Calculated properties

We ran r²SCAN on olivine-type BeAl2O4 and found that its shear modulus is 163 GPa, its Young's modulus is 398 GPa, its Poisson ratio is 0.22, its density is 3.71 g/cm³, its hydrostatic bulk modulus is 236 GPa and its universal anisotropy index is 0.08. In experiments on it, the shear modulus is 160 GPa (chrysoberyl, single crystal, 298 K, isotropic average), the Young's modulus is 446 GPa, the Poisson's ratio is 0.3, the density is 3.7 g/cm³ (chrysoberyl, mineral specific gravity) and the bulk modulus is 242 GPa (chrysoberyl, single crystal, isothermal, pressure derivative assumed 4, static compression).